Boltzmann equation in PET-MAD, on a structure that the potential relaxed and DFT didn't, with Y's mass set to 138.9 gives tetragonal Cl4 Li1 Y1 (space group I4$_{1}$/a, no. 88) (temperature: 300, mass of: Y, mass: 138.9) a coherence fraction κ$_{C}$/κ$_{L}$ at 300 K (MLIP, BTE, one element's mass changed) of 21.00 %, a relative contribution of four-phonon processes to the scattering of heat-carrying modes at 300 K, from the Boltzmann transport equation with a machine-learned potential and one element's atomic mass modified of 8.0 %, a mean free path Λ$_{50}$ at which the normalized cumulative κ$_{lat}$ reaches 0.5 (BTE with an ML potential, one element's mass modified, T = 300 K) of 13.8 nm, a κ$_{L}$ along a at 300 K (MLIP + BTE, one element's mass changed) of 1.35 W/m-K, a κ$_{L}$ along b at 300 K (BTE, MLIP, one element's mass modified) of 1.35 W/m-K and a phonon thermal conductivity in the c direction at 300 K from the Boltzmann transport equation using a machine-learned interatomic potential, with one element's mass altered of 1.30 W/m-K.